Calculated properties

r²SCAN with HSE06 band edges run on 24R-SiC in R3m, Ni on Si's site, site 3a at 0 0 0.71 finished: zero-phonon energy for hole capture at a centre of charge -1 = 1.44 eV, Franck-Condon shift dFC for capture of a hole by a center of charge -1 = 0.25 eV, mean phonon energy ħω for hole capture at q = -1 = 89 meV, lower bound on the Huang–Rhys factor S for hole capture in charge state -1 = 2.8, crossing-point barrier for nonradiative multiphonon hole capture by the center in charge state -1 = 1.44 eV, PL band maximum ħω_max for radiative capture of a VBM hole in charge state -1 = 1.19 eV
r²SCAN+rVV10 run on Ag2PoAt in P-1 finished: density of states at the Fermi level = 0.057 per eV per atom
r2SCAN meta-GGA run on Mg3Ga12Al in P4/mmm finished: mean Bader charge on magnesium atoms = 1.58 e, mean Bader charge on gallium atoms = -0.45 e, mean Bader charge on aluminum atoms = 0.68 e
r2SCAN meta-GGA run on amorphous SiO2/MoSe2 monolayer interface (remark: a learned potential made the glass; this method failed its lab check) finished: gate dielectric density = 2.308 g/cc, ion-clamped dielectric constant of the insulator = 2.179
r2SCAN meta-GGA run on AgSb2O6 in C2/m, 121Sb Mössbauer spectrum finished: antimony isomer shift referenced to InSb = 7.77 mm/s, Sb quadrupole coupling constant = -2.90 mm/s, principal component of the electric field gradient at the antimony site = 6.62 ×10²¹ V/m², (Vxx − Vyy)/Vzz at the Sb site = 0.89
r2SCAN meta-GGA run on La2NbO5 in Pnma finished: mean Bader basin volume V_Bader of La = 18.9 Å³, mean Bader basin volume V_Bader of Nb = 15.6 Å³, mean Bader basin volume V_Bader of O = 14.9 Å³
r2SCAN meta-GGA run on Ba3CaH2S3 in P4/mmm finished: net magnetization = 0.00 μB per atom
r²SCAN+rVV10 and r²SCAN run on SrSc2Se4 in Cmcm finished: mean polar LO phonon energy = 27 meV